Ag2FeCl4 [I-42m] | r2SCAN+U+rVV10 | volume of the conventional unit cell (14 atoms) 354.2 Å³
CuHg2GaTe4 [I-42m] | r2SCAN | volume of the conventional unit cell 499.2 Å³ | number of formula units Z 2
Ni23Pt19 [Cmmm] | r2SCAN | volume of the conventional unit cell 1084 Å³ | number of formula units Z 2
Hf2Pb3C3Sn2 [R3m] | SevenNet-l3i5 (machine-learned potential) | volume of the conventional unit cell (hexagonal axes) 647.4 Å³ | number of atoms in the cell 30
RaAgSF [P4/nmm] | r2SCAN | volume of the conventional unit cell (8 atoms) 179.2 Å³
HfTi2Fe3Al6 [No. 44] | r2SCAN | volume of the conventional unit cell 330.1 Å³ | number of formula units Z 2
pyrite-type MnTe2 [Pa-3] | PBE | volume of the conventional unit cell 289.3 Å³ | number of formula units Z 4
alpha-cristobalite gallium phosphate | r2SCAN+rVV10 | volume of the conventional unit cell 317.5 Å³ | number of formula units Z 4